Computed values

crystal; symmetry; theory; monolayer ionization potential [eV]; vacuum level difference across the freestanding monolayer [eV]; calculated Eg(monolayer) − Eg(bulk) [eV]; 2D magnetization M2D of a freestanding layer [μB per nm²]
LaTe3; Cmcm; rev-vdW-DF2; 5.25; 0.00; 0.00; 0